Simulation summary

Formula; Space group; System; Theory; Net magnetic moment [μB per atom]
MgAl2As2Se; Imm2; -; r2SCAN+rVV10; 0.00
NpCuPO; P4/nmm; +2.4% uniaxial strain along [001]; DFT-PBEsol; 0.77